{"compound": "orthorhombic NiSc2P", "space_group": "Amm2", "method": "DFT-r2SCAN", "distance to the convex hull [meV per atom]": 0.0, "cohesion energy [eV per atom]": 5.12, "density of states at the Fermi level [per eV per atom]": 0.48, "bare Sommerfeld coefficient [mJ/(mol K²)]": 4.52, "mass per unit volume [g/cm^3]": 4.47}
{"compound": "Ca3Zr2NbN6", "space_group": "C2/m", "method": "DFT-r2SCAN", "distance to the convex hull [meV per atom]": 8, "cohesion energy [eV per atom]": 6.04, "density of states at the Fermi level [per eV per atom]": 0.17, "bare Sommerfeld coefficient [mJ/(mol K²)]": 4.8, "mass per unit volume [g/cm^3]": 5.17}